Q: What does DFT (PBEsol) give for GaSbBP$_{3}$ (space group P3m1, #156) (in the GaAlBP$_{3}$ lattice)?
A: The mean nearest-neighbour distance is 2.134 Å and the avg. NN distance at the Sb site (4 neighbors) is 2.537 Å.

Q: What does DFT (PBEsol) give for CeZr$_{2}$O$_{6}$ (space group Pca2$_{1}$, #29)?
A: The computed band-gap energy is 2.1 eV.

Q: What does PBEsol+DMFT at 600 K give for YCu$_{6}$O$_{8}$ (space group Fm$\bar{3}$m, #225) (double counting: following, kelvin: 600)?
A: The magnetic-ion character at the poorer band edge in DMFT, set to 0 if gapless or if a wide band determines the gap is 0.0 %.

Task: estimate the r2SCAN meta-GGA result for Zr$_{2}$AgIn (space group P4/mmm, #123).
Answer: volume 21 Å3/atom

Task: estimate the r2SCAN meta-GGA result for c-boron nitride (110) (film thickness 5.1 Å).
Answer: surface electron affinity (EA) 3.5 eV
Measurements on BN (cubic, F-43m) find a surface electron affinity of -0.3 eV.

Q: What does isotropic Eliashberg theory in PBEsol give for PdPtAuH (space group I4mm, #107)?
A: The superconducting critical temperature T$_{c}$ from the isotropic Eliashberg equations is 0.0 K.

Task: estimate the r2SCAN meta-GGA result for TlCdVF$_{6}$ (space group P4$_{2}$nm, #102).
Answer: largest local magnetic moment (spin contribution) 1.860 μ_B

Q: What does DFT (PBE) give for CeHfGeH (space group P4/nmm, #129)?
A: The density is 8.98 g/cm3, the energy above the lowest-energy combination of other phases is 11 meV per atom, the crystal binding energy relative to isolated atoms is 4.81 eV per atom and the total DOS at the Fermi energy is 1.76 per eV per atom.

Task: estimate the r2SCAN+rVV10 result for PbFe$_{2}$Te$_{4}$ (space group C2/m, #12).
Answer: computed E$_{g}$^dir 0.70 eV

Q: What does r2SCAN meta-GGA give for Mg$_{4}$O$_{3}$(CN$_{2}$) (space group R$\bar{3}$m, #166) (remark: or more)?
A: The effective hole mass m$_{h}$* along the direction of largest mass is 50 mₑ.

Task: estimate the r2SCAN meta-GGA result for CuFeCl$_{4}$ (space group I$\bar{4}$, #82).
Answer: largest atomic magnetic moment 3.71 μ_B, net magnetization 0.00 T and energetic preference for ferromagnetism over the lowest-lying alternative ordering -1 meV per magnetic atom

Q: What does PET-MAD-S 1.6 (machine-learned potential) give for AlB2-type niobium diboride (-1% [11$\bar{2}$0] uniaxial strain)?
A: The frequency of the lowest Γ-point optical mode (negative values denote imaginary frequencies) is 403.0 cm-1.

Q: What does DFT (PBE) give for fluorite-type magnesium fluoride (-2% [110] uniaxial strain)?
A: The frequency of the lowest Γ-point optical mode (negative values denote imaginary frequencies) is 199.8 cm-1.

Q: What does r2SCAN+rVV10 give for TlBiS2 (space group R-3m)?
A: The computed E$_{g}$^dir is 0.60 eV.
When it is measured, the band gap is 0.4 eV.

Task: estimate the DFT (PBEsol) result for CaF2-type PtGa$_{2}$ (at 4 GPa).
Answer: a 5.867 Å, density 11.00 g/cm3, mean nearest-neighbour distance 2.540 Å, shortest Ga–neighbor distance in the first coordination shell 2.540 Å, longest Ga bond length in the first coordination shell 2.540 Å and dilatation ΔV/V -2.774 %
Measurements on PtGa2 (fluorite, Fm-3m) at ambient pressure find a = 5.92 Å (298 K).

Q: What does DFT (PBE) give for michenerite (BiPdTe)?
A: The enthalpy of formation is -0.3 eV per atom.